First-principles data

Compound & Space group & Functional & Remark & Result \\
\hline
K2NiF4-type ZrBa$_2$S$_4$ & - & HSE06+D3 & - & cell volume V 373.8 Å³; number of formula units Z 2; volume per atom 26.70 Å³ \\
Au2Al & I41/amd & DFT-LDA & - & unit cell volume (12 atoms) 201.2 Å³ \\
zinc-blende AlP & F-43m & PBE+D3 & - & unit cell volume (8 atoms) 164.5 Å³; volume per atom 20.57 Å³ \\
HfSiO4 & I41/amd & r2SCAN+rVV10 & - & cell volume 257.1 Å³; number of atoms in the cell 24; volume per atom 10.71 Å³ \\
In$_5$NP$_2$As$_2$ & No. 160 & MACE-MPA-0 (machine-learned potential) & - & unit cell volume (hexagonal axes) 763.8 Å³; number of formula units Z 3; volume per atom 25.46 Å³ \\
calcium metasilicate (CaSiO$_3$) & No. 167 & DFT (PBE) & - & volume of the unit cell (hexagonal axes) 427.8 Å³; number of atoms in the cell 30 \\
AlIrLu & No. 189 & HSE06 hybrid DFT & - & unit cell volume 165.3 Å³; number of formula units Z 3 \\
Be$_2$Ca$_3$Si$_4$ & No. 189 & r2SCAN meta-GGA & - & conventional cell volume (9 atoms) 174.6 Å³; volume per atom 19.40 Å³ \\
MgTe & F-43m & HSEsol & - & cell volume (8 atoms) 265.3 Å³; volume per atom 33.16 Å³ \\
TiSSe & No. 62 & r2SCAN meta-GGA & - & unit cell volume (12 atoms) 261.3 Å³; volume per atom 21.77 Å³ \\
A15 V3Sn & Pm-3n & BLYP & - & conventional cell volume (8 atoms) 126.8 Å³; volume per atom 15.85 Å³ \\
CaSrF$_4$ & No. 141 & vdW-DF2 & - & volume of the conventional unit cell 377.2 Å³; number of formula units Z 4 \\
Ag$_3$Ca$_2$ & No. 71 & PET-OMat-S (machine-learned potential) & - & cell volume V (Z = 2) 249.1 Å³ \\
ordered Si$_{0.25}$Ge$_{0.75}$O$_2$ & No. 156 & SevenNet-0 (machine-learned potential) & - & unit cell volume 241.7 Å³; number of atoms in the cell 12 \\
Mg$_2$GeSe$_4$ & No. 227 & DFT (PBEsol) & - & cell volume (56 atoms) 1279 Å³ \\
zinc-blende InSb & F-43m & r2SCAN meta-GGA & - & unit cell volume 282.1 Å³; number of formula units Z 4 \\
Sn$_7$Ge$_6$Pb$_2$Si & No. 6 & DFT (PBEsol) & - & unit cell volume 476.8 Å³; number of formula units Z 1 \\
AuRhTi & No. 44 & r2SCAN meta-GGA & - & volume of the conventional unit cell 94.02 Å³; number of atoms in the cell 6 \\
InPd$_7$Sb$_2$As$_2$ & No. 12 & r2SCAN+D3(BJ)-ATM & - & unit cell volume (24 atoms) 459.2 Å³; volume per atom 19.13 Å³ \\
VNbRu$_2$O$_8$ & No. 71 & r2SCAN meta-GGA & doubtful & cell volume V 257.5 Å³; number of formula units Z 2; volume per atom 10.73 Å³ \\
rock-salt cadmium oxide & - & DFT (PBEsol) & - & unit-cell volume (Z = 4) 104.0 Å³ \\
Ga$_3$Pt$_3$Mg & No. 148 & r2SCAN meta-GGA & - & unit cell volume (hexagonal axes) 683.8 Å³; number of formula units Z 6 \\
AuAl$_{31}$Sn$_{16}$Te$_{16}$ & #3 & HSEsol & - & unit cell volume (64 atoms) 1887 Å³; volume per atom 29.49 Å³ \\
germanium-III & - & SCAN+rVV10 & - & unit cell volume 245.7 Å³; number of atoms in the cell 12 \\
2H delafossite AlAuO$_2$ & - & SevenNet-l3i5 (machine-learned potential) & - & unit cell volume 92.24 Å³; number of formula units Z 2; volume per atom 11.53 Å³ \\
SbSe$_2$ & No. 36 & r2SCAN+rVV10 & - & volume of the unit cell (Z = 16) 1281 Å³ \\
AlAuSc & No. 190 & r2SCAN meta-GGA & - & cell volume 331.0 Å³; number of formula units Z 6 \\
chalcopyrite SnMgP$_2$ & - & HSE06+D3 & - & cell volume 383.4 Å³; number of formula units Z 4 \\
Ga2NSb & P3m1 & HISS & - & volume of the unit cell 297.0 Å³; number of formula units Z 4 \\
Tl$_2$LaAcSe$_2$S$_2$ & No. 10 & HSE12s & - & cell volume (Z = 1) 256.7 Å³ \\
GdAuS2 & R-3m & r2SCAN+rVV10 & - & unit cell volume (hexagonal axes, Z = 3) 324.6 Å³ \\
Na$_{3}$ScP$_{2}$O$_{8}$ & C2/m & SevenNet-0+D3(BJ) (machine-learned potential) & - & volume of the unit cell (Z = 2) 329.9 Å³; volume per atom 11.78 Å³ \\